Simulation summary

bilayer AuTeI; r2SCAN+rVV10 (remark: this method failed a lab check: normal stiffness); interlayer normal stiffness 34.1 GPa/nm